Computed values

r2SCAN+SOC run on Bi2SeS2 in Immm, electrons (remark: The undoped crystal's own electrons and holes change the coefficient by 10 μV/K or more up to 10¹⁹ per cm³ at 600 K and up to 10¹⁹ at 900 K, and the second set's often at heavier doping and lower temperature too. Those values hang on the gap, and on giving electrons and holes the same relaxation time. r2SCAN usually makes a gap too narrow. HSE06 gives these bands a gap of 0.41 eV) finished: S (600 K, doping 1e+18 cm⁻³) = -142 μV/K, S (600 K, doping 1e+19 cm⁻³) = -304 μV/K, S (600 K, doping 1e+20 cm⁻³) = -157 μV/K, S (600 K, doping 1e+21 cm⁻³) = -56 μV/K
HSE06+SOC run on cubic cadmium beryllium telluride (Cd₃BeTe₄) in P4̄3m, holes in the valence band finished: S (600 K, doping 1e+18 cm⁻³) = 594 μV/K, S (600 K, doping 1e+19 cm⁻³) = 397 μV/K, S (600 K, doping 1e+20 cm⁻³) = 207 μV/K, S (600 K, doping 1e+21 cm⁻³) = 69 μV/K
HSE06+SOC run on cubic Ba₃GeO₅ in P4̄3m, n-type carriers finished: S (600 K, doping 1e+18 cm⁻³) = -468 μV/K, S (600 K, doping 1e+19 cm⁻³) = -274 μV/K, S (600 K, doping 1e+20 cm⁻³) = -106 μV/K
HSE06+SOC run on orthorhombic calcium gold tin sulfide (CaAu₂SnS₄) in I222, holes in the valence band finished: S (600 K, doping 1e+18 cm⁻³) = 534 μV/K, S (600 K, doping 1e+19 cm⁻³) = 337 μV/K, S (600 K, doping 1e+20 cm⁻³) = 154 μV/K, S (600 K, doping 1e+21 cm⁻³) = 47 μV/K